We ran r2SCAN on BaSrSi [Pnma] (at 300 K) and found that its median phonon MFP for thermal transport is 18 nm, its median heat-carrier speed is 1.6 km s⁻¹ and its median τ of heat-carrying phonons is 11 ps.
We ran r2SCAN on Ca2Pt3O8 [C2/m] (evaluated at temperature T = 300 K) and found that its median phonon MFP for thermal transport is 84 nm, its median heat-carrier speed is 2.6 km s⁻¹ and its median τ of heat-carrying phonons is 26 ps.
When BaAu2SnSe4 [I222] (evaluated at temperature T = 300 K) is calculated with r2SCAN+rVV10, the median phonon MFP for thermal transport is 11 nm, the median heat-carrier speed is 1.0 km s⁻¹ and the median τ of heat-carrying phonons is 11 ps.
When ordered inverse spinel Mg2MnO4 (evaluated at temperature T = 600 K) is calculated with r2SCAN+U, the median phonon MFP for thermal transport is 51 nm, the median heat-carrier speed is 4.7 km s⁻¹ and the median τ of heat-carrying phonons is 9.1 ps.
When Ti5Ge4 [Pnma] (evaluated at temperature T = 300 K) is calculated with r2SCAN, the median phonon MFP for thermal transport is 41 nm, the median heat-carrier speed is 3.4 km s⁻¹ and the median τ of heat-carrying phonons is 11 ps.
We ran r2SCAN on Ti2Ag [I4/mmm] (evaluated at temperature T = 300 K) and found that its median phonon MFP for thermal transport is 13 nm, its median heat-carrier speed is 2.8 km s⁻¹ and its median τ of heat-carrying phonons is 6.0 ps.
We ran r2SCAN on Cu2Al2TeSe3 [C2] (evaluated at temperature T = 300 K) and found that its median phonon MFP for thermal transport is 150 nm, its median heat-carrier speed is 2.5 km s⁻¹ and its median τ of heat-carrying phonons is 62 ps.
When ferric titanate (Fe2TiO5) [C2/c] (evaluated at temperature T = 600 K) is calculated with r2SCAN+U, the median phonon MFP for thermal transport is 9.8 nm, the median heat-carrier speed is 3.7 km s⁻¹ and the median τ of heat-carrying phonons is 2.4 ps.
When LiHo3Ge2O8F2 [C2/c] (evaluated at temperature T = 600 K) is calculated with r2SCAN, the median phonon MFP for thermal transport is 15 nm, the median heat-carrier speed is 2.8 km s⁻¹ and the median τ of heat-carrying phonons is 5.3 ps.
We ran r2SCAN+U on MgFeF4 [Cmmm] (at 300 K) and found that its median phonon MFP for thermal transport is 13 nm, its median heat-carrier speed is 3.1 km s⁻¹ and its median τ of heat-carrying phonons is 4.0 ps.
When gallium selenite (Ga2(SeO3)3) [P63/m] (evaluated at temperature T = 600 K) is calculated with r2SCAN, the median phonon MFP for thermal transport is 29 nm, the median heat-carrier speed is 2.8 km s⁻¹ and the median τ of heat-carrying phonons is 9.0 ps.
We ran r2SCAN on Zn2(SeO3)F2 [Pnma] (at 600 K) and found that its median phonon MFP for thermal transport is 9.4 nm, its median heat-carrier speed is 2.6 km s⁻¹ and its median τ of heat-carrying phonons is 3.5 ps.
We ran r2SCAN on minium (red lead) (evaluated at temperature T = 300 K) and found that its median phonon MFP for thermal transport is 18 nm, its median heat-carrier speed is 1.7 km s⁻¹ and its median τ of heat-carrying phonons is 10 ps.
We ran r2SCAN on Cu2ZnSiTe2S2 [C2] (evaluated at temperature T = 600 K) and found that its median phonon MFP for thermal transport is 55 nm, its median heat-carrier speed is 2.4 km s⁻¹ and its median τ of heat-carrying phonons is 21 ps.
When erbium oxyselenide (Er2O2Se) [P-3m1] (evaluated at temperature T = 600 K) is calculated with r2SCAN, the median phonon MFP for thermal transport is 20 nm, the median heat-carrier speed is 2.3 km s⁻¹ and the median τ of heat-carrying phonons is 8.9 ps.
When Y4N2Te2S [C2/m] (at 600 K) is calculated with r2SCAN, the median phonon MFP for thermal transport is 11 nm, the median heat-carrier speed is 2.3 km s⁻¹ and the median τ of heat-carrying phonons is 4.8 ps.